Computed values

K<sub>3</sub>BiSc<sub>2</sub>Se<sub>6</sub> (potassium bismuth scandium selenide) (C2/m) by r²SCAN+rVV10 => formation energy -1.56 eV/atom
Ni(UO<sub>2</sub>)<sub>2</sub>(PO<sub>4</sub>)<sub>2</sub>·12H<sub>2</sub>O (P-1) by HSE06 => computed energy gap 4.23 eV